At the r2SCAN with HSE06 band edges level, As on Se's site in β-Ga2Se3 in Cc (site 4a at 0.16 0.08 0.38) (remark: further charges may be stable) shows a luminescence band width at room temperature for capture of an electron by the defect with charge 0 of 0.39 eV.